Calculated properties

crystal & symmetry & method & result \\
\hline
4Hc-TaSe2 & - & PBE+D3(BJ) & cell volume 252.8 Å³; number of formula units Z 4; volume per atom 21.07 Å³ \\
orthorhombic NbSi2 (niobium silicide) & Cmcm, orthorhombic & HSEsol & unit-cell volume 174.9 Å³; number of atoms in the cell 12 \\
rhombohedral Cs3(PF6)2Br & R-3c, rhombohedral & r²SCAN+rVV10 & unit cell volume (hexagonal axes) 2163 Å³; number of atoms in the cell 108; volume per atom 20.03 Å³ \\
AlB2-type VB2 & - & DFT (PBEsol) & unit cell volume 23.03 Å³; number of formula units Z 1 \\
Ni2TiAl & Fm-3m & DFT (r2SCAN) & volume of the unit cell 199.8 Å³; number of atoms in the cell 16 \\
trigonal Hg2SeTe & P3m1, trigonal & MACE-MPA-0 (machine-learned potential) & conventional cell volume 136.3 Å³; number of formula units Z 1 \\
Li6CdBr8 & Fm-3m & SevenNet-l3i5+D3(BJ) (machine-learned potential) & unit cell volume (Z = 4) 1296 Å³ \\
tetragonal AgPbTeF & P4/nmm, tetragonal & rev-vdW-DF2 & unit-cell volume (8 atoms) 186.4 Å³ \\
LiPrSb & Pnma & DFT (r2SCAN) & unit-cell volume (Z = 4) 300.7 Å³ \\
IrCuAl4 & I422 & MACE-MPA-0 (machine-learned potential) & conventional cell volume (12 atoms) 184.1 Å³ \\
cubic Mg6MnO8 (magnesium manganese oxide) & Fm-3m, cubic & DFT (PBEsol) & unit cell volume (60 atoms) 587.2 Å³; volume per atom 9.787 Å³ \\
hexagonal Ta-Ir-Ga compound TaIrGa & P63/mmc, hexagonal & DFT (PBE) & cell volume V (6 atoms) 93.78 Å³; volume per atom 15.63 Å³ \\